DFT results

crystal	space group	system	theory	remark	result
SrInF5	C2/c	(110) surface, ending in F over F and Sr, from the bulk band edges	r²SCAN	-	E_vac − E_VBM 9.08 eV
CaBa5As6	Amm2	-	PET-OMat-S (machine-learned potential)	-	modulus of rigidity (Hill average) 15.68 GPa; Young's modulus (Voigt–Reuss–Hill average) 40.39 GPa; ω_max(Γ) of the simulation cell 208.8 cm^-1; energy relative to the composition-weighted average of CaAs and BaAs in their P-62m forms 12.26 meV/atom; ν_VRH 0.288; speed of sound (longitudinal, polycrystalline) 3.377 km s⁻¹
crystalline Mo on amorphous HfSiO4 with 7 O/nm² between them	-	-	r²SCAN	a learned potential made the glass	metal work function after separation from the dielectric 5.278 eV; W_sep (unrelaxed) 1.139 J/m2
BSe	R-3m	-	HSE06+D3	-	calculated lowest direct bandgap 3.89 eV; calculated band gap in the presence of spin-orbit coupling 2.41 eV; ρ 4.84 g/cm³; formation energy with respect to competing phases 11 meV/atom
Ag4Ca3Si3	Cmc21	-	r²SCAN	-	total magnetic moment per atom 0.00 μB per atom
CdSiP2 chalcopyrite	-	As_Si	DD-RSH-CAM	-	(+/0) defect level above the top of the valence band 1.61 eV; (+/0) defect level below the bottom of the conduction band 0.43 eV; (0/-) defect level above the top of the valence band 1.85 eV; (0/-) defect level below the bottom of the conduction band 0.19 eV
Hf2W3Re	R-3m	(01-15) surface	r²SCAN	-	surface energy γ 3.29 J/m2
SbAs3Se6	P21/m	-	r²SCAN+D3(BJ)	-	a 11.61 angstrom; cell length b 3.808 angstrom; cell length c 12.09 angstrom; ρ 5.343 g/cm³; average nearest-neighbour interatomic distance 2.516 angstrom; β angle of the conventional unit cell 107.4 deg
Ga3CuAs2Se2	P-4m2	under 1.5 GPa pressure	OFR2	-	volume 21.5 Å3/atom
Au2AgV	P4/mmm	-	r²SCAN	-	zz component of the V electric-field-gradient tensor in its principal axis system -0.75 ×10²¹ V/m²; ηQ(V) 0.00; V NQCC (absolute value) 0.941 MHz; V NQR frequency ν_NQR (highest line) 0.202 MHz; zz component of the Ag electric-field-gradient tensor in its principal axis system 2.20 ×10²¹ V/m²; ηQ(Ag) 0.00
GeTe(111) (Fm-3m)/InSe(0001) (P-6m2) interface	-	-	r²SCAN+rVV10	-	interfacial work of separation 0.34 J/m2; shortest nearest-neighbor distance across the interface 3.32 angstrom; potential step due to the interface dipole -0.07 eV
LiRhF6	R-3	Ir substituting for Rh, 1 in 4	r²SCAN	-	spin polarisation near the Fermi level -98.66 %; net μ_spin per cell 8 μ_B; maximum local spin moment 1.452 μ_B